[vdW-DF-cx] silicon monoselenide [Cmc21, orthorhombic], nanosheet, 1 monolayer: energy of cleavage = 0.3 J/m2
[r²SCAN+rVV10] ZnN2H4Te [P21, monoclinic]: E_form = -0.2 eV atom⁻¹
[r²SCAN+rVV10] hexahydroborite (Ca[B(OH)4]2·2H2O): elastic modulus c11 = 66.8 GPa, elastic modulus c12 = 20.5 GPa, elastic modulus c13 = 16.6 GPa, elastic modulus c22 = 76.1 GPa, elastic modulus c23 = 33.3 GPa, elastic modulus c33 = 76.5 GPa
[r2SCAN meta-GGA] PbPdF4 [I4/mcm, tetragonal] (remark: without LO-TO splitting): highest-frequency Γ mode without LO–TO splitting = 495 cm-1
[r²SCAN+rVV10 with HSE06 band edges] orthorhombic SiSe2 [Ibam], As on Se's site, in the growth that favours it most: E_form at the VBM (q = +1) = 0.75 eV, E_form at the VBM (q = 0) = 1.11 eV, E_form at the VBM (q = -1) = 2.65 eV
[r²SCAN+rVV10] Im-3m Na(100) on Pm-3m BaSnO3(100): d_min (film–substrate) = 2.42 Å, potential step due to the interface dipole = -0.953 eV
[r²SCAN with HSE06 band edges] lanthanum aluminium oxide [Cmcm, orthorhombic], vacancy on the Al sublattice (V(Al)), 4c site at fractional coordinates (0, 0.41, 0.25), growth optimized for forming this defect: E_form at the VBM (q = -3) = 11.24 eV
[TPSS] SnWO5 [Amm2, orthorhombic] (remark: doubtful: it includes the strain energy of another functional's geometry): E_form = -1.8 eV atom⁻¹
[r2SCAN meta-GGA] BaNiSn3 [Pmn21]: Ni NQCC (absolute value) = 11.3 MHz, highest ν_NQR(Ni) = 5.82 MHz
[r2SCAN meta-GGA] NZP-type BaZr4(PO4)6: energy separation between the two highest valence bands = 0.00 eV
[r²SCAN+rVV10] InTe5 [Cm, monoclinic]: mean Bader basin volume V_Bader of In = 21.1 Å³, mean Bader basin volume V_Bader of Te = 33.3 Å³
[r2SCAN meta-GGA] RhPt5Ru4 [P4/mmm, tetragonal]: ρ_calc = 17.12 g/cm^3, mean NN distance = 2.713 Å, a = 2.721 Å, lattice constant c = 19.41 Å, ⟨d⟩ from the Ru site to its 12 NNs = 2.725 Å
[r2SCAN meta-GGA] PtAg2Au9 [P4/mmm]: volume-normalized absorption cross section of a small nanosphere in water (400–700 nm) = 28 μm²/μm³, volume-normalized absorption cross section of a small nanosphere in water (700–1350 nm) = 2.7 μm²/μm³
[r²SCAN+U+rVV10] TlMnFe2Br8 [Cm, monoclinic]: conduction-band effective mass = 7.00 m_0
[r²SCAN+rVV10] Zr6Ru5Pd [Immm, orthorhombic], (001) slab, thickness t = 13.8 Å: DOS within ~0.2 eV of EF = 0.610 states/eV per atom
[r2SCAN meta-GGA] ScCoSb [P63mc, hexagonal]: Néel temperature = 60 K, magnetic ordering temperature in the mean-field approximation = 94 K
[r2SCAN meta-GGA] CaTaAsO6 [P-31c, trigonal]: hole effective mass in the ab plane = 5.9 m_0, mh* along c = 6.7 m_0
[r2SCAN meta-GGA] ScAg2Ga [F-43m, cubic]: E_form = -0.3 eV atom⁻¹
[r2SCAN meta-GGA] Pd3InC [Pm-3m, cubic]: DOS within ~0.2 eV of EF = 0.360 states/eV per atom
[rev-vdW-DF2] tetradymite-type Bi2Te2Se [R-3m, rhombohedral], C incorporated on the Se sublattice (C(Se)), on 1 of 7 sublattice sites: substitution energy E_sub = 5.7 eV
[r2SCAN meta-GGA] NiPtCuZn [F-43m]: compression modulus = 194 GPa
[SOGGA] KBaBi [F-43m, cubic] (remark: without LO-TO splitting): highest-frequency Γ mode without LO–TO splitting = 111 cm-1
[r2SCAN meta-GGA] MgGa2SnN4 [I-42m]: elastic-constant Debye temperature TD = 552.1 K
[r2SCAN meta-GGA] Pd3ThS4 [Pm-3n]: cell volume per atom = 19 A^3/atom
[r2SCAN meta-GGA] U2V2C3 [C2/m, monoclinic], (100) slab: surface energy σ = 2.2 J/m2
[rVV10] diindium pentatelluride [C2/m, monoclinic], nanosheet, 4L: energy of cleavage = 0.4 J/m2
[r2SCAN meta-GGA] Ti4ZnGe7 [I-4m2, tetragonal]: shear modulus μ = 84.5 GPa, Young modulus = 205 GPa, Poisson's ratio = 0.21, ρ_calc = 6.67 g/cm^3, bulk modulus of elasticity = 117 GPa, universal anisotropy index A^U = 0.22
[r²SCAN+rVV10] NbAsPCl13 [Cmc21, orthorhombic]: mean energy of the filled chlorine 3p states measured from the valence band edge = -2.14 eV
[r2SCAN meta-GGA] Rh3Pd2 [R-3m, rhombohedral]: CIELAB lightness L* = 91, a* = 0.00, b* value = 3, C* = 3
[r2SCAN meta-GGA] Ca3LaSn2 [Pmc21, orthorhombic]: logarithmic volume derivative of the magnetic moment = 0.41, bulk modulus of elasticity = 37.7 GPa
[r²SCAN+rVV10] Ra3TiS5 [I4/mcm, tetragonal]: hull distance = 0.0 meV per atom, cohesive energy (E_coh) = 4.97 eV atom⁻¹, ρ_calc = 5.59 g/cm^3, ΔHf (incl. SOC) = -2.150 eV atom⁻¹
[r2SCAN meta-GGA] four-layer hexagonal barium ruthenium trioxide: rms atomic displacement of barium per Cartesian direction at 298 K = 0.093 Å, rms atomic displacement of ruthenium per Cartesian direction at 298 K = 0.060 Å, rms atomic displacement of oxygen per Cartesian direction at 298 K = 0.088 Å